When As4 Ca4 F1 K1 Na4 O16 (I-4, no. 82) is calculated with r2SCAN, the density is 3.59 g cm⁻³, the energy above the convex hull of competing phases is 15 meV per atom and the atomisation energy per atom is 4.70 eV per atom.

When Sc1 Se2 (C2/m, no. 12) (for T = 300 K) is calculated with r2SCAN, the wavenumber below which vibrational modes carry 50% of the heat current is 53 cm^-1 and the wavenumber below which vibrational modes carry 90% of the heat current is 123 cm^-1.

We ran r²SCAN+rVV10 on Si3Ge(110) [diamond structure (100)] with a Bi(0001) overlayer and found that its minimum interfacial distance is 2.66 angstrom and its interface dipole Δ is -0.21 eV.

When CsAg2CrCl8 (P-1) is calculated with r²SCAN+U+rVV10, the mean Bader atomic volume of cesium is 38.0 Å3, the mean Bader atomic volume of silver is 18.1 Å3, the mean Bader atomic volume of chromium is 9.0 Å3 and the mean Bader atomic volume of chlorine is 29.0 Å3.

We ran r²SCAN+rVV10 shifted to the HSE06 gap on C6H4Cl4GaNSTe (P-1, no. 2) and found that its calculated optical absorption onset relative to E_g is 0.21 eV, its direct absorption onset at α = 10 μm⁻¹ is 2.24 eV, its linear absorption coefficient (direct transitions, 589 nm) is 3.1 per μm and its theoretical maximum power conversion efficiency of a 0.5 μm thick solar cell from direct absorption is 22.7 %.

We ran r²SCAN+rVV10 on TlSrPS4 (Pnma) and found that its bulk modulus K is 28 GPa.

When Ga_Hg in Hg1 I1 Sb1 Te1 (Cm, no. 8) (sublattice concentration 1/6) is calculated with PET-OMAD-S (machine-learned potential), the substitutional energy is 0.1 eV.

We ran r²SCAN+SOC on free holes in cubic Zn3N2 (remark: The undoped crystal's own electrons and holes change the coefficient by 10 μV/K or more up to 10¹⁹ per cm³ at 300 K, up to 10²⁰ at 600 K and up to 10²⁰ at 900 K, and the second set's often at heavier doping and lower temperature too. Those values, of which some even have their sign reversed, hang on the gap, and on giving electrons and holes the same relaxation time. r2SCAN usually makes a gap too narrow. HSE06 gives these bands a gap of 0.93 eV) and found that its Seebeck coefficient S at T = 600 K and doping concentration 1e+18 cm⁻³ is -81 μV K⁻¹, its Seebeck coefficient S at T = 600 K and doping concentration 1e+19 cm⁻³ is 66 μV K⁻¹, its Seebeck coefficient S at T = 600 K and doping concentration 1e+20 cm⁻³ is 309 μV K⁻¹ and its Seebeck coefficient S at T = 600 K and doping concentration 1e+21 cm⁻³ is 145 μV K⁻¹.

When the 121Sb Mössbauer resonance in B1 Hf6 Sb2 (P-62m, no. 189) is calculated with r2SCAN, the δ_IS (Sb, rel. to InSb) is 2.52 mm/s, the quadrupole coupling eQV_zz at the Sb site is 0.68 mm/s, the main component V_zz of the EFG tensor at Sb is -1.56 ×10²¹ V/m² and the EFG asymmetry parameter η at the Sb site is 0.00.

When Ba1 Mn1 O3 (P63mc, no. 186) (geometry optimized at the r²SCAN+U level) is calculated with LAK, the calculated VBM–CBM gap is 2.8 eV.

When Ge4 Ir1 Ni7 (P-3m1, no. 164) is calculated with TASK, the DOS within ~0.4 eV of E_F is 0.509 states/eV per atom.

When Ge1 K1 Pr1 Se4 (P21, no. 4) is calculated with r²SCAN+rVV10, the elastic constant C44 is 9.8 GPa, the elastic constant C55 is 13.7 GPa, the elastic constant C66 is 13.4 GPa, the elastic constant C15 is -8.3 GPa, the elastic constant C25 is 0.7 GPa and the elastic constant C35 is 2.0 GPa.

When Sc3MgCo (P21/m) is calculated with r2SCAN, the main component V_zz of the EFG tensor at Mg is 0.18 ×10²¹ V/m², the EFG asymmetry parameter η at the Mg site is 0.63, the magnitude of the Mg quadrupole coupling constant is 0.887 MHz, the highest pure quadrupole resonance frequency of magnesium is 0.250 MHz, the main component V_zz of the EFG tensor at Co is -5.21 ×10²¹ V/m² and the EFG asymmetry parameter η at the Co site is 0.57.

We ran r²SCAN+DMFT at 600 K with a fixed double counting, paramagnetic on Fe1 Mn2 Sn3 (Cmmm, no. 65) and found that its band gap of the paramagnetic state from DMFT is 0.0 eV, its highest DMFT-calculated instantaneous local moment along the quantization axis is 3.12 μB and its DMFT long-time local moment along one axis in the paramagnetic state, maximum over sites is 2.77 μB.

When Al1 B1 N2 (P3m1, no. 156) (ε_biax = -0.75% in the (0001) plane) is calculated with PBEsol, the total (electronic + ionic) dielectric constant is 10.

We ran r²SCAN+rVV10 on As1 Be1 Cs1 (C2/m, no. 12) and found that its energy above the ground-state hull is 0.0 meV per atom, its atomisation energy per atom is 3.17 eV per atom and its density is 4.21 g cm⁻³.